First-principles data

We ran r2SCAN+rVV10 shifted to the HSE06 gap on C2H8N4O6Zn (P-1) and found that its refractive index at 589 nm in a direction 24° from the b axis is 1.46, its refractive index at 589 nm in a direction 67° from the b axis is 1.68 and its index of refraction at 33° to the a-axis for a wavelength of 589 nm is 1.70.

We ran r²SCAN on BaSr2ZrO5 (Immm) and found that its ratio of bulk to shear moduli (K/G) is 2.05, its P-wave velocity V_P is 5.79 km/s, its v_t is 3.15 km/s, its Debye sound velocity v_D is 3.51 km/s, its Debye temperature (Θ_D) is 410 K and its glass limit of κ_lat is 1.0 W/(m K).

We ran r2SCAN+U on TlBiMn2O6 (R3) and found that its distance between the nearest manganese and oxygen atoms is 1.91 Å, its distance between the nearest thallium and oxygen atoms is 2.23 Å and its distance between the nearest bismuth and oxygen atoms is 2.37 Å.

We ran r²SCAN on Mg2GaAl (P4/mmm) and found that its unscreened Drude ħω_p is 9.25 eV, its minimum unscreened plasma energy over polarizations is 8.64 eV, its first (lowest) plasmon energy is 13.35 eV, its plasmonic quality factor −ε_1/ε_2 at 633 nm is 0.61, its solar-weighted absorptance of an optically thick sample is 19 % and its visible light transmission (VLT) through a 10 nm film is 11 %.

When AgRuF7 (P21/c) is calculated with r2SCAN+rVV10, the elastic stiffness C44 is 5.8 GPa, the elastic stiffness C55 is 14.7 GPa, the elastic stiffness C66 is 6.2 GPa, the elastic stiffness C15 is -6.6 GPa, the elastic stiffness C25 is -4.2 GPa and the elastic stiffness C35 is 3.9 GPa.

When a (110) slab of C16H12CoN6S2 (C2/c) (top layer S, then H and CH2, from the bulk band edges) is calculated with HSE06, the surface ionisation energy is 6.35 eV.

We ran r²SCAN on SrAu2S2 (I41/amd) and found that its E_form is -1.05 eV per atom.

We ran HSE06 on InGa3As4 (P-43m) and found that its computed E_g is 1.00 eV. Experiment gives In0.25Ga0.75As (alloy, F-43m) a band gap of 1.18 eV (film, strained on GaAs, optical measurement).

When La3Zn2Ga (P4/mmm) is calculated with r²SCAN, the R(450 nm) is 63 %, the R(550 nm) is 62 %, the R(633 nm) is 59 % and the R(650 nm) is 59 %.

We ran r2SCAN+rVV10 on cubic lutetium oxide (100)/monoclinic bismuth vanadate (010) and found that its interfacial work of separation is 1.49 J/m^2, its smallest cross-interface atomic separation is 2.08 Å and its interface dipole barrier is -0.163 eV.

When a Mn substitutional on Zn (Mn_{Zn}) in AgZnPO4 (P21/c) is calculated with r2SCAN with HSE06 band edges (remark: further charges may be stable), the zero-phonon line for electron capture in charge state +1 is 2.64 eV, the lattice reorganization energy λ (e⁻ capture, initial q = +1) is 1.04 eV, the mean phonon energy of the q → q − 1 electron-capture transition with q = +1 is 82 meV, the luminescence band maximum for radiative capture of an electron by the defect with charge +1 is 1.60 eV and the emission linewidth at room temperature for electron capture by the +1 charge state is 0.72 eV.

We ran r²SCAN on La2BiAsO6 (Cmc21) and found that its ΔE(VB1–VB2) is 0.14 eV.